{"compound": "cubic MgCdGe", "space_group": "F-43m", "method": "DFT-PBEsol", "unit cell volume [Å³]": 260.6, "number of formula units Z": 4, "volume per atom [Å³]": 21.72}
{"compound": "monoclinic Tl2HfBr2I4", "space_group": "C2/m", "method": "DFT-HSE06", "unit cell volume [Å³]": 727.5, "number of atoms in the cell": 18}
{"compound": "ZrHf2Ru", "space_group": "P4mm", "method": "DFT-PBEsol", "unit cell volume [Å³]": 76.36, "number of formula units Z": 1}
{"compound": "RbTlI2", "space_group": "R-3m", "method": "DFT-PBEsol", "unit cell volume (hexagonal axes, Z = 3) [Å³]": 535.6}
{"compound": "tetragonal FeMn", "space_group": "P4/mmm", "method": "MEAM (force field)", "unit cell volume (2 atoms) [Å³]": 24.16}
{"compound": "tetragonal Cu2CaGeS4", "space_group": "I-42m", "method": "DFT-PBEsol", "unit cell volume [Å³]": 319.7, "number of atoms in the cell": 16}
{"compound": "Ni3AlSn", "space_group": "C2/m", "method": "DFT-r2SCAN", "unit cell volume (Z = 28) [Å³]": 1876}
{"compound": "tetragonal ZrMoN2", "space_group": "P4/mmm", "method": "PET-OMat-S (machine-learned potential)", "unit cell volume (Z = 1) [Å³]": 44.46}
{"compound": "trigonal InAl2P3", "space_group": "P3m1", "method": "DFT-r2SCAN", "unit cell volume [Å³]": 132.8, "number of atoms in the cell": 6}
{"compound": "monoclinic RbSnCl3", "space_group": "P2_1/m", "method": "DFT-PBEsol", "unit cell volume [Å³]": 320.9, "number of atoms in the cell": 10}
{"compound": "trigonal Tl2FePd3S6", "space_group": "P-3m1", "method": "DFT-r2SCAN", "unit cell volume [Å³]": 254.4, "number of formula units Z": 1}
{"compound": "ZrTaC2", "space_group": "R-3m", "method": "DFT-PBEsol", "unit cell volume (hexagonal axes, Z = 3) [Å³]": 141.2}
{"compound": "orthorhombic Ca2Zn2In", "space_group": "Immm", "method": "HSEsol", "unit cell volume [Å³]": 240.4, "number of atoms in the cell": 10}
{"compound": "triclinic Cs2Au2HfSe3S", "space_group": "P1", "method": "DFT-r2SCAN", "unit cell volume [Å³]": 274.6, "number of atoms in the cell": 9, "volume per atom [Å³]": 30.51}
{"compound": "Mo2Al3", "space_group": "I4/mmm", "method": "TM", "unit cell volume [Å³]": 151.3, "number of formula units Z": 2}
{"compound": "cubic PtAg3", "space_group": "Pm-3m", "method": "DFT (LDA)", "unit cell volume [Å³]": 62.54, "number of atoms in the cell": 4, "volume per atom [Å³]": 15.64}